GdScGe [#139] / r2SCAN / unscreened intraband plasma energy 2.23 eV / lowest of the three principal unscreened plasma energies 1.47 eV / first (lowest) plasmon energy 14.56 eV / solar energy absorption of an opaque layer 54 % / fraction of daylight transmitted by a 10-nm-thick film 28 % / spectral extent of optical hyperbolicity 0.00 eV
AuInGa₂ [#123], at the lattice parameters of AuInSn₂ / vdW-DF2 (remark: doubtful) / mean Fermi velocity ⟨vF⟩ 6.337 10⁵ m/s
C₂₄H₃₈Cu₄I₆N₄O₄ [#2] / HSE06 / calculated minimum direct band gap 2.70 eV / calculated electronic band gap Eg with SOC included 2.60 eV / calculated smallest direct gap including spin–orbit coupling (SOC) 2.60 eV
amorphous (Si₀.₅₂Ge₀.₄₈)O₂ / r2SCAN with HSE06's shift (remark: a learned potential made the glass) / calculated Tauc gap 5.683 eV / RI at 633 nm 1.517
MnCo4Ga5 [P4/mmm] / PET-OMat-S (machine-learned potential) (remark: without LO-TO splitting) / highest Γ-point phonon frequency 246 cm-1
Ag(100)/ZrGe₂(010), fit 2 / r2SCAN+rVV10 / work per unit area to separate the interface into two free surfaces 2.16 J m⁻² / shortest interatomic distance across the interface 2.56 Å / CPD -0.0269 eV
AuSiP [#160] / r2SCAN / number of electrons in occupied 5d states per Au atom 9.7 / mean energy of the filled gold 5d states measured from the valence band edge -2.90 eV / number of electrons in occupied 3p states per Si atom 2.6 / mean energy of the filled silicon 3p states measured from the valence band edge -3.81 eV / number of electrons in occupied 3p states per P atom 3.7 / mean energy of the filled phosphorus 3p states measured from the valence band edge -3.55 eV
Be₃Al₂Si₆O₁₈ (beryllium aluminium silicate) [#192], calculated at 300 K / r2SCAN / a-axis lattice thermal conductivity 15 W m⁻¹ K⁻¹ / b-axis lattice thermal conductivity 15 W m⁻¹ K⁻¹ / lattice thermal conductivity along the c axis 20 W m⁻¹ K⁻¹ [observed: thermal conductivity 0.0431 W/(cm K) (beryl, single crystal, in the basal plane, 318.6 K, aquamarine variety), thermal conductivity 5.48 W/(m K) (beryl, along c, 298 K)]
Rb₂TiSi₃O₉ [#176] / r2SCAN / root-mean-square displacement of Rb along one axis at 0 K 0.050 Å / root-mean-square displacement of Ti along one axis at 0 K 0.038 Å / root-mean-square displacement of Si along one axis at 0 K 0.041 Å / root-mean-square displacement of O along one axis at 0 K 0.059 Å
KYVBr₆ [#163] / r2SCAN+U+rVV10 / nearest-neighbour V–Br distance 2.66 Å / nearest-neighbour Y–Br distance 2.79 Å / nearest-neighbour K–Br distance 3.21 Å
AgBrCl [#11], -1% axial strain in the [010] direction / HSE06+D3(BJ) / calculated band gap 0.0 eV
Hg₄MnSe₅ [#82] / HSE06 / calculated band gap 0.5 eV
La₄NiRh [#11] / r2SCAN / ratio of absorption cross-section to particle volume for a small sphere suspended in water at wavelengths of 400 to 700 nm 18 μm²/μm³ / ratio of absorption cross-section to particle volume for a small sphere suspended in water at wavelengths of 700 to 1350 nm 5.1 μm²/μm³
K₃B₆O₁₀Br [#160], interstitial H / r2SCAN with HSE06 band edges (remark: further charges may be stable) / E(−/+) - E_VBM 3.30 eV / E_CBM - E(−/+) 3.35 eV
Al0.0625Ga0.9375N/In0.375Al0.625N on ZnO(10−10) / HSE06+SOC / Ec(In₀.₃₇₅Al₀.₆₂₅N) - Ec(Al₀.₀₆₂₅Ga₀.₉₃₇₅N) -0.316 eV / calculated band gap Eg of Al₀.₀₆₂₅Ga₀.₉₃₇₅N 3.14 eV / calculated band gap Eg of In₀.₃₇₅Al₀.₆₂₅N 2.91 eV
BaPbZn₂F₈ [#82] / HSE06 / calculated electronic band gap Eg with SOC included 6.19 eV / calculated smallest direct gap including spin–orbit coupling (SOC) 6.19 eV
AgIn₂AlF₆ [#225] / r2SCAN / calculated smallest valence-to-conduction band gap at the same k-point 3.211 eV
Sc₄ZrRh [#123] / PBEsol / mean atomic volume 21 A^3/atom
ordered Cs₀.₅Li₀.₅ReO₄ [#164] / r2SCAN+SOC / valence-band spin-splitting energy 0.00 meV / k-linear spin-splitting coefficient of the valence band 0.00 eV Å / spin splitting of the conduction band 0.00 meV / coefficient α of the linear-in-k spin splitting in the conduction band 0.00 eV Å
Bi₃InSn₂Se₈ [#12], Sn monovacancy, under the most favorable growth conditions for the defect / r2SCAN+rVV10 with HSE06 band edges (remark: further charges may be stable) / E_form at the VBM (q = +2) 1.23 eV / E_form at the VBM (q = +1) 1.84 eV / E_form at the VBM (q = 0) 1.74 eV / E_form at the VBM (q = -1) 1.91 eV / E_form at the VBM (q = -2) 2.04 eV
SnPt₂O₆ [#12], [001]–[010] shear strain: +4.5% / HSE06+D3 / calculated band gap 3.3 eV
Cs₂MgSnTe₄ [#121] / PBEsol / conduction-band effective mass 0.41 m_e
Ni₄Pd₅ [#139] / r2SCAN / D_calc 10.74 g cm⁻³ / energy above the convex hull of competing phases 50 meV per atom / cohesive energy of the solid 4.31 eV atom⁻¹ / total DOS at the Fermi energy 1.21 per eV per atom
Ti2Pt2AlSb [I-42d], (001) surface, ending in 2 Pt over Ti2AlSb and, on the other side, ending in Ti2AlSb over 2 Pt / r2SCAN / average surface energy of the two slab faces 2.17 J m⁻² / mean surface stress (fxx + fyy)/2 (tension positive) 2.0 N/m